First-principles data

Crystal, Symmetry, Method, Result
cubic Cs₃OI, Pm3̄m, SevenNet-0 (machine-learned potential), cell volume V (5 atoms) 208.0 Å³
tetragonal Mo₃B₂, P4/mbm, r²SCAN, cell volume V (10 atoms) 113.6 Å³; volume per atom 11.36 Å³